First-principles data

TaW (C2/m) by r2SCAN meta-GGA => R at λ = 450 nm 51 %, R at λ = 550 nm 53 %, R at λ = 633 nm 56 %, R at λ = 650 nm 56 %
Ca₃Pd₈Zn (R3m) by r2SCAN meta-GGA => R at λ = 450 nm 54 %, R at λ = 550 nm 56 %, R at λ = 633 nm 59 %, R at λ = 650 nm 61 %